DFT results

Q: What does DFT (r2SCAN) give for YIn2Sn2 (Cmcm)?
A: The volume-normalized absorption cross section of a small nanosphere in water (400–700 nm) is 11 μm²/μm³ and the volume-normalized absorption cross section of a small nanosphere in water (700–1350 nm) is 2.7 μm²/μm³.

Q: What does r2SCAN+U give for Sr2Mn2O5 (Pbam)?
A: The K0 is 121 GPa.

Q: What does r2SCAN+rVV10 give for TaN-terminated TaN(0001) (ε-TaN structure) with an Os(0001) overlayer?
A: The interfacial cleavage energy is 3.10 J/m2, the metal–substrate work of adhesion Wa (not exceeding 2σ_metal) is 3.10 J/m2, the angle of contact is 99 deg and the equilibrium interface separation deq is 2.03 Å.

Q: What does r2SCAN+rVV10 give for orthorhombic SnS(100)/trigonal ThCu2P2(0001)?
A: The work of separation (WoS) is 0.676 J/m2, the minimum distance across the interface d_min is 2.45 Å and the potential step due to the interface dipole is -0.577 eV.

Q: What does r2SCAN+rVV10 give for Mn3CoSb5 (C2221)?
A: The enthalpy of formation is -0.15 eV atom⁻¹.

Task: estimate the PET-OMat-S (machine-learned potential) result for Rh3NiCu2 (P4mm).
Answer: G_VRH 87.21 GPa, VRH Young's modulus 227.3 GPa, C11 318.0 GPa, C12 119.0 GPa, C13 159.4 GPa and C33 229.1 GPa

Q: What does r2SCAN+rVV10 give for Rb2SmAcSe4 (P2/m)?
A: The average volume per atom is 33.6 Å3/atom.

Q: What does r2SCAN shifted to the HSE06 gap+SOC give for Tl5BiS4 (C2/m)?
A: The long-wavelength limit of the optical refractive index n∞ is 3.63, the ε∞ is 13.2, the refractive index at 589 nm is 4.47, the Δn(λ → ∞) is 0.030, the Δn(589 nm) is 0.377 and the direct absorption onset at α = 1 μm⁻¹ is 0.97 eV.